Within r2SCAN, Y2Cu12Al5 (R-3m, #166) is found to have a wavelength (dip in reflectance) of 440 nm and a reflectance (dip in reflectance) of 44 %.
Within r²SCAN+rVV10, Tl2Ce2US6 (C2/m) is found to have a sizes of spin moments (with spin-orbit coupling, Ce) of 0.97 μB and a sizes of spin moments (with spin-orbit coupling, U) of 1.77 μB.
Within r²SCAN+U, Co2Fe3Ti(PO4)6 (R3, #146) is found to have a magnetisation of 0.054 T.
vacancy-ordered double perovskite rubidium hexabromopalladate(IV) (Fm-3m, #225) was studied in r²SCAN+rVV10, where its rms displacement along one axis at 0 K (Rb) equals 0.058 Å, its rms displacement along one axis at 0 K (Pd) equals 0.038 Å and its rms displacement along one axis at 0 K (Br) equals 0.054 Å.
Within SevenNet-l3i5 (machine-learned potential), Zn8Al (I4/mmm, #139) (remark: without LO-TO splitting) is found to have a top optical phonon of 215 cm⁻¹.
Li2V6O13 (C2/m, #12) was studied in r²SCAN+U, where its reflectance (450 nm) equals 15 %, its reflectance (550 nm) equals 16 %, its reflectance (633 nm) equals 18 % and its reflectance (650 nm) equals 18 %.
NaLiNpS3 (P21/m, #11) was studied in r2SCAN, where its field gradient Vzz (Na) equals 0.25 ×10²¹ V/m², its field gradient's asymmetry (Na) equals 0.85, its quadrupole coupling size (Na) equals 0.623 MHz, its highest NQR line (Na) equals 0.347 MHz, its field gradient Vzz (Li) equals 0.067 ×10²¹ V/m² and its field gradient's asymmetry (Li) equals 0.10.
Ca3Hf2NbN6 (C2/m, #12) was studied in r2SCAN, where its states at Fermi level with spin-orbit coupling equals 0.17 per eV per atom and its cohesive energy with spin-orbit coupling equals 6.11 eV/atom.
Within r²SCAN+rVV10, nickel monoaluminide (110) on rhombohedral trifluoride-structured aluminum fluoride (10−10) is found to have a spacing of 2.49 Å.
LaAg2GeSi (I4mm, #107) was studied in r2SCAN, where its states at the Fermi level equals 0.24 per eV per atom.
Within r2SCAN, Ni5PdTe8 (F-43m, #216) is found to have an energy of formation of -0.24 eV per atom.
LaTm3S6 (P21/m, #11) was studied in r2SCAN, where its mean electron mass equals 0.70 electron masses.